First-principles data

We ran HSE06 hybrid DFT on NaCo₂F₅ (space group Cmcm) and found that its calculated energy gap is 5.05 eV.